Calculated properties

We ran HSE06 with spin-orbit coupling where it matters, at 300 K on InHgAsSe (#160) and found that its hole density-of-states effective mass (HSE06) is 0.31 m_e. When spinel Al₂CdS₄ is calculated with HSE06 with spin-orbit coupling where it matters, at 300 K, the hole density-of-states effective mass (HSE06) is 4.02 m_e.